First-principles data

Compound & Symmetry & Case & Method & Remark & Result \\
\hline
rhombohedral Mg2PH & R-3m, no. 166 & - & DFT-PBEsol & - & lowest zone-center optical phonon frequency (negative if imaginary) 220.9 1/cm; ⟨ε∞⟩ 5.414; n_avg (long-wavelength limit, mean over directions) 2.327; refractive index difference ne − no -0.366 \\
cubic ScIrCo4 & F-43m, no. 216 & - & DFT-HSE06 & doubtful: the run may have ended in a false, metastable or unconverged electronic or spin state & lowest zone-center optical phonon frequency (negative if imaginary) -330.0 1/cm \\
tetragonal Ru2Si3 & I4/mmm, no. 139 & constrained to the Ru2Al3 lattice & DFT-PBEsol & - & lowest zone-center optical phonon frequency (negative if imaginary) 67.09 1/cm \\
tetragonal Pd5Ag4 & I4/mmm, no. 139 & - & DFT-PBEsol & - & lowest zone-center optical phonon frequency (negative if imaginary) 112.4 1/cm \\
CaMn2O8 & P-3m1 & - & LDA+U & - & lowest zone-center optical phonon frequency (negative if imaginary) 61.15 1/cm \\
monoclinic HgZn2CdSSe3 & Cm, no. 8 & - & DFT-PBEsol & - & lowest zone-center optical phonon frequency (negative if imaginary) 26.30 1/cm \\
orthorhombic LuGa2N3 & Imm2, no. 44 & - & SevenNet-0+D3(BJ) (machine-learned potential) & - & lowest zone-center optical phonon frequency (negative if imaginary) 109.2 1/cm \\
cubic WMoIrAl & F-43m, no. 216 & - & DFT-PBEsol & - & lowest zone-center optical phonon frequency (negative if imaginary) 131.3 1/cm \\